r2SCAN run on MoS3SeW, sheet, +1% uniaxial strain in its plane, at right angles to a shortest lattice vector finished: computed band-gap energy = 1.60 eV